DFT results

| Crystal | Symmetry | Case | Method | Remark | Result |
|---|---|---|---|---|---|
| orthorhombic LaCoAl4 | Pmma | - | r2SCAN | - | mean on site force constant (La) 113 N/m; mean on site force constant (Co) 163 N/m; mean on site force constant (Al) 121 N/m |
| YScSe2O6F2 | Pm | - | r2SCAN | - | theoretical band gap 4.2 eV |
| orthorhombic LiPb2SbS4 | Imma | - | r2SCAN | - | field gradient Vzz (Li) -0.03 ×10²¹ V/m²; field gradient Vzz (Sb) -7.80 ×10²¹ V/m²; field gradient's asymmetry (Sb) 0.03; quadrupole coupling size (Sb) 102 MHz; highest NQR line (Sb) 30.7 MHz |
| tetragonal Mg3BN3 (magnesium boronitride) | P4/mmm | N_B | DD-RSH-CAM | - | transition level above valence band (0/-1) 1.62 eV; transition level below conduction band (0/-1) 0.25 eV; transition level above valence band (-1/-2) 1.66 eV; transition level below conduction band (-1/-2) 0.21 eV |
| tetragonal Cd4BeSe5 | I-4 | holes | HSE06+SOC | - | highest power factor over relaxation time (300 K) 7.0 ×10¹⁰ W/(m K² s); highest power factor over relaxation time (600 K) 21 ×10¹⁰ W/(m K² s); highest power factor over relaxation time (900 K) 37 ×10¹⁰ W/(m K² s) |
| Cs4PtTe | P4/mmm | - | r2SCAN shifted to the HSE06 gap | - | theoretical onset above band gap 0.32 eV; onset of direct absorption at 10 per μm 3.00 eV; direct absorption at 589 nm 0.00 per μm; efficiency of an ideal solar cell 0.5 μm thick by direct absorption 11.9 % |
| trigonal ErAcNpO6 | P-31c | - | r2SCAN | 4f levels left out | energy above hull 0.0 meV/atom; density 8.16 g/cm³; net moment without 4f moments 1 μB per formula unit |
| rhombohedral Mg3CdZn3O7 | R3m | - | MACE-MPA-0 (machine-learned potential) | - | elastic constant C44 32.40 GPa; Poisson's ratio (Hill average) 0.342; longitudinal speed of sound in a polycrystal 6.020 km/s; transverse speed of sound in a polycrystal 2.947 km/s; elastic Debye temperature 420.1 K |